Calculated properties

compound; space group; functional; remark; result
Ca4Ag2BiSbS8; C2/m; PET-OMAD-S (machine-learned potential); -; "cell volume V 697.0 Å³; number of formula units Z 2"
NbMoN2; R-3m; PET-OMAD-S (machine-learned potential); doubtful: it relaxed to a cell whose proportions differ from the given one's by over 8%; cell volume V (hexagonal axes, 12 atoms) 121.9 Å³